Simulation summary

| crystal | space group | theory | result |
|---|---|---|---|
| orthorhombic Ru$_{3}$WO$_{8}$ | Immm | PBEsol | cell volume V (24 atoms) 253.7 Å³ |
| tetragonal ZnScBi | P4/nmm | LDA | cell volume V 130.9 Å³; number of formula units Z 2; volume per atom 21.82 Å³ |
| rhombohedral double perovskite Ba$_{2}$BiTaO$_{6}$ | - | HSEsol | unit cell volume (hexagonal axes, 30 atoms) 459.3 Å³; volume per atom 15.31 Å³ |
| trigonal Cd$_{2}$SeTe | P3m1 | LDA | unit-cell volume 120.5 Å³; number of formula units Z 1 |
| monoclinic Bi$_{2}$As$_{2}$Se$_{3}$Te$_{3}$ | Cm | PET-OMat-S+D3(BJ) (machine-learned potential) | conventional cell volume (20 atoms) 565.1 Å³ |
| orthorhombic Hf$_{2}$CoRu$_{3}$Si$_{4}$ | C222 | PET-OMat-S (machine-learned potential) | volume of the unit cell 300.7 Å³; number of formula units Z 2 |
| thortveitite-type Mg2As2O7 | C2/m | PBE | unit-cell volume 270.1 Å³; number of formula units Z 2; volume per atom 12.28 Å³ |
| Mo2RhAl5 | P4/mmm | PET-OMat-S (machine-learned potential) | conventional cell volume (Z = 1) 121.0 Å³; volume per atom 15.12 Å³ |
| B20 PtAl | - | LDA | unit cell volume (Z = 4) 113.7 Å³ |
| rhombohedral In$_{2}$CN | R$\bar{3}$m | PBEsol | volume of the unit cell (hexagonal axes) 313.7 Å³; number of atoms in the cell 24; volume per atom 13.07 Å³ |
| tetragonal LiCd$_{2}$ScTe$_{4}$ | I$\bar{4}$2m | r²SCAN | cell volume V (Z = 2) 548.2 Å³; volume per atom 34.26 Å³ |
| HfZnNiAl | P63mc | r²SCAN | volume of the conventional unit cell (Z = 2) 120.8 Å³ |